Al_i in Ba2Bi2O5 (space group P2_1/c) was studied in r2SCAN, against HSE06's band edges, where its ionization energy of the deepest defect level, measured from the nearer band edge equals 0.81 eV.
H_i in Cu2CdGeTe4 (space group I-42m) was studied in r2SCAN+rVV10, against HSE06's band edges, where its ionization energy of the deepest defect level, measured from the nearer band edge equals 0.21 eV, its defect donor level below the conduction band edge equals 0.21 eV, its acceptor transition level relative to the valence band maximum equals 0.47 eV and its H⁺ interstitial formation energy at the valence band edge equals 1.40 eV.
H_i in ZnIn2SnAs4 (space group I-42m) was studied in a hydrogen-like model (on r2SCAN+rVV10's band mass) (remark: a hydrogen-like estimate), where its ionization energy of the deepest defect level, measured from the nearer band edge equals 0.00 eV and its defect donor level below the conduction band edge equals 0.00 eV.
Within r2SCAN, against HSE06's band edges, Fe_i in Ga4SnO8 (space group C2/m) is found to have an ionization energy of the deepest defect level, measured from the nearer band edge of 1.22 eV.
Within r2SCAN+rVV10, against HSE06's band edges, Zr_Nb in KCu2NbSe4 (space group Ama2) is found to have an ionization energy of the deepest defect level, measured from the nearer band edge of 0.19 eV, an acceptor transition level relative to the valence band maximum of 0.19 eV, a classical capture barrier of 8.88 eV and a photon energy at the acceptor emission maximum of 1.92 eV.